1. ordered Ge0.125Si0.875 (P-43m): r2SCAN static dielectric constant κ 12.0
2. ordered Ge0.75Si0.25O2 (P3221): r2SCAN static dielectric constant κ 5.5
3. orthorhombic yttrium molybdate (Pbcn): r2SCAN static dielectric constant κ 7.0
4. BaZnP2O7 (barium zinc pyrophosphate) (P-1): HSEsol static dielectric constant κ 8.7
5. K2PbO3 (potassium plumbate) (P63/mcm): r2SCAN static dielectric constant κ 11.0
6. Ca3Se2S (P-3m1): r2SCAN and r2SCAN+rVV10 static dielectric constant κ 10.7
7. AlTa2O6 (Cmmm): r2SCAN0 static dielectric constant κ 25.3
8. Dy2B4O9 (P-1): r2SCAN static dielectric constant κ 11.1
9. ordered MgSe0.75Te0.25 (Cm), -1% uniaxial strain along [010]: PBEsol static dielectric constant κ 7.6
10. ZrTiPd2Si2 (P-4m2): PBEsol (remark: doubtful) static dielectric constant κ 24.2
11. TlI-type thallium(I) bromide: r2SCAN and r2SCAN+rVV10 static dielectric constant κ 19.5; vs experiment: TlBr (Pm-3m): static permittivity = 30.3 (298 K, 1 kHz to 10 MHz)
12. CsPr2LuI2O12 (R-3): r2SCAN0 static dielectric constant κ 8.4
13. BaLa2WO7 (P21/c): r2SCAN static dielectric constant κ 28.4
14. KLi2SbSe2S2 (Fmm2): PBEsol static dielectric constant κ 8.6
15. NaBeN (P63/mmc): PBEsol (remark: doubtful) static dielectric constant κ 9.5
16. CaS3 (Aea2), -2.25% biaxial strain in the (001) plane: PBEsol (remark: doubtful) static dielectric constant κ 14.1
17. Ce3GeO8 (I-42m): r2SCAN static dielectric constant κ 30.4
18. Ba2Mg4Se5S (C2): PBEsol static dielectric constant κ 16.2
19. MgCd2Be2Te5 (I-4m2), +2.25% shear strain between [001] and [110]: r2SCAN static dielectric constant κ 9.5
20. Na2Ca3I8 (C2/m): HSE06 static dielectric constant κ 6.1
21. CuZrTiO5 (P212121): r2SCAN and HSE06 static dielectric constant κ 21.7
22. CaMg5Se6 (C2/m): r2SCAN static dielectric constant κ 17.6
23. MgGeAsP (I212121): r2SCAN static dielectric constant κ 11.3
24. MnHf(AsO4)2 (I-4m2): r2SCAN+U and HSE06 static dielectric constant κ 11.6